formula; symmetry; case; functional; remark; result
Ba2Ni3O8; C2/m, #12; -; r2SCAN+U shifted to the HSE06 gap; -; "refractive index at long wavelengths 2.52; electronic permittivity 6.33; refractive index at 589 nm 2.81; birefringence at long wavelengths 0.223; birefringence at 589 nm 0.304; onset of direct absorption at 1 per μm 2.50 eV"
Rb4Y3PaSe8; R-3m; -; r2SCAN+rVV10; -; "magnetisation 0.044 T; spin polarisation at Fermi level 68 %"
SrGa2Sb2; R-3m, #166; recoil-free γ-ray resonance absorption by antimony-121; r2SCAN+rVV10; -; "isomer shift against InSb (Sb) 0.97 mm/s; quadrupole coupling (Sb) 5.99 mm/s; field gradient Vzz (Sb) -13.7 ×10²¹ V/m²; field gradient's asymmetry (Sb) 0.00"
La4Ir2Br; R-3m, #166; -; r2SCAN+rVV10; -; calculated band gap 0.0 eV
Ca2Ge7O16; P-4b2, #117; at 600 kelvin; r2SCAN; -; "lattice thermal conductivity (a) 1.3 W/(m K); lattice thermal conductivity (b) 1.3 W/(m K); lattice thermal conductivity (c) 2.4 W/(m K)"
Cs3Ag2I; P4/mmm; -; PBEsol; -; "shear modulus (Hill average) 6.55 GPa; Young's modulus (Hill average) 16.20 GPa; elastic constant C11 18.60 GPa; elastic constant C12 6.64 GPa; elastic constant C13 6.87 GPa"
HfMo2Mn9; Cm, #8; -; r2SCAN; -; "plasma frequency 1.71 eV; rms Fermi velocity 1.47 ×10⁵ m/s; resistivity times mean free path 27.2 ×10⁻¹⁶ Ω m²; lowest plasma frequency 1.32 eV; highest plasma frequency 2.01 eV; resistivity times mean free path along best axis 20.5 ×10⁻¹⁶ Ω m²"
Nb7Mo; P4/mmm, #123; -; r2SCAN; -; "shear modulus 30.7 GPa; Young's modulus 87.2 GPa; Poisson ratio 0.42; density 8.78 g/cm³; hydrostatic bulk modulus 186 GPa; universal anisotropy index 2.6"
LaMg3P3; R-3, #148; -; r2SCAN; -; "electrons per atom (filled shells, La 5d) 1.9; electrons per atom (filled shells, La 4f) 0.2; band centre from the valence band top (filled shells, La 4f) -1.07 eV; electrons per atom (filled shells, P 3p) 4.7; band centre from the valence band top (filled shells, P 3p) -1.69 eV"
C10H16O4S2; P-1; -; r2SCAN+rVV10; -; "electron density of states mass 4.1 m_e; effective density of conduction states at 300 K 2.1e+20 per cm³; distance to the next conduction band 0.05 eV; hole mass 3.8 m_e; hole density of states mass 4.6 m_e; effective density of valence states at 300 K 2.5e+20 per cm³"
LaY3O6; C2, #5; point defect Mg_{Y}, multiplicity 4, Wyckoff letter c, fractional position 0.24, 0.28, 0.74; r2SCAN with HSE06 band edges; -; "transition level above valence band (0/-1) 1.12 eV; transition level below conduction band (0/-1) 4.07 eV"
a-Ge0.45Te0.39Se0.16; -; -; r2SCAN+rVV10; "a learned potential made the glass; this method failed its lab check; its conductivities tend to be low"; "Allen-Feldman thermal conductivity (100 K) 0.149 W/(m K); Allen-Feldman thermal conductivity (150 K) 0.157 W/(m K); Allen-Feldman thermal conductivity (200 K) 0.160 W/(m K); Allen-Feldman thermal conductivity (250 K) 0.161 W/(m K); Allen-Feldman thermal conductivity (400 K) 0.163 W/(m K); Allen-Feldman thermal conductivity (500 K) 0.163 W/(m K)"
HfNbPtS6; P3m1, #156; -; rVV10; -; density of states within about 0.2 eV of the Fermi level 0.301 states/eV per atom
La2PbSnO6; R-3, #148; -; PBEsol; -; "lowest optical phonon at the zone centre (negative if imaginary) 78.09 cm⁻¹; mean electronic relative permittivity 5.239; mean lattice thermal conductivity at 300 K 2.151 W/(m K); lattice thermal conductivity across the c axis at 300 K 2.260 W/(m K); mean lattice thermal conductivity at 300 K with a single isotope of each element 2.151 W/(m K); long-wavelength refractive index (mean over directions) 2.289"
Sr2BiInO6; P2_1/c, #14; -; r2SCAN; -; "rms displacement at 298 K (Sr, a) 0.086 Å; rms displacement at 298 K (Sr, b) 0.086 Å; rms displacement at 298 K (Sr, c) 0.087 Å; rms displacement at 298 K (Bi, a) 0.058 Å; rms displacement at 298 K (Bi, b) 0.057 Å; rms displacement at 298 K (Bi, c) 0.057 Å"
interface of GaSb with CdSSe (Se content 31.25%) (substrate: InAs(110)); -; -; HSE06 + SOC; this method failed a lab check: barrier for electrons; electron barrier from the first layer into the second -0.747 eV
Mg2GaSbN4(001) surface; I-42m, #121; -; r2SCAN; may be polar; surface energy 1.9 J/m²
monolayer antimonene on graphite; -; -; r2SCAN+rVV10; -; "unrelaxed work of separation 0.250 J/m²; spacing 3.683 Å; work function of the contact 4.310 eV; change of vacuum level on adding the sheet 0.326 eV"
Mn3Zn3C; Pbcm, #57; -; PBEsol; -; "largest atomic moment 1.70 μB; magnetisation 0.00 T; size of the spin polarisation at Fermi level 0.00 %; lead of parallel spins over the best other order -60 meV per magnetic atom"
In5SnSb3Te; P1, #1; electrons in the conduction band; HSE06 + SOC; -; "highest power factor over relaxation time (300 K) 0.51 ×10¹⁰ W/(m K² s); highest power factor over relaxation time (600 K) 1.9 ×10¹⁰ W/(m K² s); highest power factor over relaxation time (900 K) 7.0 ×10¹⁰ W/(m K² s)"
B2 PdAl; -; u: 3.0, double counting: fixed, bands: r2scan, kelvin: 600; r2SCAN+DMFT at 600 K with U = 3 eV and a fixed double counting; -; magnetic ions' share of the states at the poorer edge of the gap by DMFT, taken as 0 if there is no gap or a wide band sets it 0.00 %
AgSb3Te4; I4/mmm, #139; -; r2SCAN+rVV10; -; volume 29 Å³ per atom
Y4BiSb3; Pm-3m, #221; -; r2SCAN+rVV10; -; states at Fermi level with spin-orbit coupling 0.10 per eV per atom
sinoite (disilicon dinitride oxide); -; point defect B_{Si}; HSE06; further charges may be stable; emission width at 300 K (electron capture at charge 0) 0.78 eV